r²SCAN gives Y12In3Al (P4/mmm) (remark: metallic, and in good metals electrons carry most of the heat) a ratio of bulk to shear moduli (K/G) of 1.56, a P-wave velocity V_P of 4.17 km s⁻¹, a v_t of 2.45 km s⁻¹, a v_m of 2.72 km s⁻¹, a Debye temperature T_D of 265 K and a minimum lattice thermal conductivity of 0.54 W/mK. r²SCAN predicts that a SrPtSi(111) slab (No. 198) (terminated by 3 Sr over 3 Pt) has a work function of 2.39 eV. PET-OMat-S (machine-learned potential) predicts that ZrNb2N (No. 129) has an atomic volume of 15.6 Å^3/atom. HSE gives NaMg3(CO3)4 (No. 155) a theoretical single-spin-channel band gap of 7.50 eV. r²SCAN gives V2CoPd6 (No. 69) a J_s of 0.14 T and a spin polarization of the density of states at the Fermi level of 57 %. r2SCAN+rVV10 with HSE06 band edges gives substitutional lithium on the magnesium site in Ag2MgSiTe4 (No. 121) (in the growth limit that most favours this defect) a midgap formation energy of -0.10 eV. r2SCAN with HSE06 band edges predicts that substitutional indium on the cadmium site in Ag2CdSiS4 (No. 31) (in the growth limit that most favours this defect) has a ΔE_f(q = +1) with the Fermi energy at the VBM of -0.60 eV and a ΔE_f(q = -1) with the Fermi energy at the VBM of 2.82 eV. r2SCAN shifted to the HSE06 gap gives Li4MgReO6 (No. 5) a static index of refraction (electronic only) of 2.22, an ε_inf of 4.93, a double refraction at long wavelengths of 0.325, a double refraction for 589 nm light of 1.982, an optical absorption edge at 1 μm⁻¹ (direct transitions only) of 1.75 eV and a theoretical absorption onset relative to the band gap of 0.06 eV. r²SCAN gives ScPd9Al2 (No. 123) a σ_abs/V for a small spherical nanoparticle in water at λ = 400–700 nm of 13 μm²/μm³ and a σ_abs/V for a small spherical nanoparticle in water at λ = 700–1350 nm of 5.2 μm²/μm³. r²SCAN gives Nb3Ir (No. 223) a dν/dP of the highest-wavenumber mode of 0.3 cm-1/GPa, a Grueneisen coefficient of the highest-lying vibrational mode of 0.25, a minimum mode Grüneisen parameter for frequencies at or above 50 cm-1 of 0.25 and a bulk modulus (K) of 233 GPa. r²SCAN gives MgCdSnS3 (No. 156) ((11-20) in-plane biaxial strain of -0.5%) a lowest ω_opt(Γ) (< 0 if imaginary) of 56.01 cm^-1. r²SCAN gives Zr6VGa2 (No. 189) (remark: doubtful: it relaxed to a cell whose proportions differ from the given one's by over 8%) an electronic density of states near the Fermi level (within about 0.2 eV) of 0.900 states/eV per atom, a Hill shear modulus of 37.60 GPa, a Young's modulus E in the Hill approximation of 100.9 GPa, an elastic modulus C11 of 161.7 GPa, an elastic modulus C12 of 70.85 GPa and an elastic modulus C13 of 96.76 GPa. r2SCAN+rVV10 gives Y6AuTe5 (No. 12) an interband contribution to ε_2 at 0.5 eV of 21, an interband contribution to ε_2 at 0.75 eV of 22, an interband contribution to ε_2 at 1 eV of 20, an interband contribution to ε_2 at 1.25 eV of 16, an interband contribution to ε_2 at 1.5 eV of 12 and an interband contribution to ε_2 at 2 eV of 7.1. r2SCAN+rVV10 gives Na5AuSe12 (No. 4) a theoretical bandgap energy of 1.09 eV. HSE06+D3(BJ) gives PdO2 (No. 186) ((0001) in-plane biaxial strain of +0.5%) a theoretical bandgap energy of 2.51 eV. r²SCAN predicts that BaRh2B2 (I4/mmm) has a mean onsite force constant of the barium atoms of 63 N/m, a mean onsite force constant of the rhodium atoms of 270 N/m and a mean onsite force constant of the boron atoms of 158 N/m. r2SCAN+rVV10 predicts that Cs2Pd3ThS6 (No. 69) has an atomic volume of 26.7 Å^3/atom. r2SCAN shifted to the HSE06 gap predicts that Tb5O4(SeO3)2Cl3 (No. 12) (remark: 4f levels left out) has an optical absorption edge at 1 μm⁻¹ (direct transitions only) of 5.72 eV, a theoretical absorption onset relative to the band gap of 0.33 eV, an optical absorption edge at 10 μm⁻¹ (direct transitions only) of 5.96 eV, a 589 nm absorption coefficient due to k-conserving transitions of 0.00 per μm and a maximum theoretical PV efficiency for a 0.5-micrometer-thick absorber (direct absorption only) of 0.0 %. r2SCAN+rVV10 gives Pbam PbZrO3(011) on R-3m MgCN2(11-20) a work of separation (WoS) of 1.01 J/m², a d_min (film–substrate) of 1.91 Å and an interface dipole of 0.557 eV. r²SCAN gives La2Pd4Zn3 (No. 64) an ω_p of 2.70 eV, an rms Fermi velocity ⟨v_F²⟩^(1/2) of 3.73 ×10⁵ m/s, an electrical resistivity times electron MFP of 27.2 ×10⁻¹⁶ Ω m², an ω_p,min of 2.35 eV, a maximum Drude plasma frequency of 2.90 eV and a product of bulk resistivity and mean free path (ρ_0λ) along the optimal axis of 24.0 ×10⁻¹⁶ Ω m². r²SCAN gives Sc2Mn3Cu9As7 (No. 174) a crystal density of 7.06 g/cm³, a decomposition energy ΔE_d (compound minus competing phases) of 53 meV atom⁻¹, a cohesive energy E_c of 3.85 eV per atom and an electronic DOS g(E_F) of 0.08 per eV per atom. r2SCAN+rVV10 gives LuSI (Pmmn) an electron effective mass parallel to the layers of 0.54 m0, a m*_DOS (electrons) of 0.94 m0, an effective density of states for electrons at T = 300 K of 2.3e+19 cm^-3, a ΔE to next CB of 0.31 eV, a hole eff. mass of 0.60 m0 and a hole effective mass parallel to the layers of 0.48 m0. SevenNet-0 (machine-learned potential) predicts that Sc2Al2B3N7 (No. 44) has a formation energy per atom of -1.00 eV per atom. SevenNet-0+D3(BJ) (machine-learned potential) gives Y4HfGe3O14 (No. 166) a formation energy per atom of -2.96 eV per atom. r²SCAN predicts that RuRhPt4 (No. 123) has a Ru 4d contribution to N(E_F) in states per eV per Ru atom of 1.63, a Rh 4d contribution to N(E_F) in states per eV per Rh atom of 1.21 and a Pt 5d contribution to N(E_F) in states per eV per Pt atom of 0.78. r²SCAN predicts that CsCuInP6O18 (No. 2) has an a-axis electron effective mass of 3.5 m0. r²SCAN predicts that Sr2RhPd3Sn4 (P-4m2) has a density of states at the Fermi energy of 0.56 per eV per atom. r2SCAN with HSE06 band edges gives substitutional arsenic on the germanium site in CaMgGe (No. 62) (in the growth limit that most favours this defect) (remark: further charges may be stable) a ΔE_f(q = +1) with the Fermi energy at the VBM of 0.15 eV and a ΔE_f(q = 0) with the Fermi energy at the VBM of 0.43 eV. r2SCAN+SOC predicts that substitutional silicon on the germanium site in Ba5Ge2Bi (No. 69) (on 1 of 8 sublattice sites) (remark: doubtful: it includes the strain energy of another functional's geometry) has a substitution energy E_sub of 0.51 eV. r²SCAN gives La2Pt4CuGa3 (No. 115) a ⟨V_Bader⟩(La) of 20.8 Å3, a ⟨V_Bader⟩(Pt) of 23.5 Å3, a ⟨V_Bader⟩(Cu) of 13.7 Å3 and a ⟨V_Bader⟩(Ga) of 14.0 Å3. sX-LDA gives ordered Mg0.8Zn0.2S (No. 160) (with the lattice vectors of Mg4ZnSe5) a theoretical bandgap energy of 2.77 eV. HSE06+D3 gives BaCu2O4 (No. 88) a theoretical direct gap E_g^dir of 2.33 eV, a theoretical band gap with SOC of 2.31 eV, a crystal density of 6.09 g/cm³ and a decomposition energy ΔE_d (compound minus competing phases) of 71 meV atom⁻¹.